According to optB88-vdW, Ag6Sn (#166) has a DOS within ~0.2 eV of E_F of 0.270 states/eV per atom. At the HSEsol+SOC level, CaLaIrZn (#38) (uniaxial [001] strain of -0.75%) shows a DOS within ~0.2 eV of E_F of 0.527 states/eV per atom, a mean Fermi speed of 4.005 10⁵ m/s, a strain energy E_s of 0.271 meV per atom and a σ_uniaxial (tensile > 0) of -0.453 GPa.